Formula	Space group	Method	Result
CsAgAsCl₆	C2	optB88-vdW	unit cell volume 590.0 Å³; number of formula units Z 2
GeC	P6̄m2	rev-vdW-DF2	unit cell volume 63.23 Å³; number of atoms in the cell 4; volume per atom 15.81 Å³